First-principles data

crystal  space group  method  result
LTO La2NiO4  -  r²SCAN  mean spins with what they induce (Ni) 1.82 μB
ordered TiIn0.5Al0.5  Pmmn  r²SCAN  mean spins with what they induce (Ti) 0.96 μB
Br6 Cr1 Rh1  C2  r2SCAN+U+rVV10  mean spins with what they induce (Cr) 3 μB
ZrAgAu  P21/m  r²SCAN  mean spins with what they induce (Zr) 0.46 μB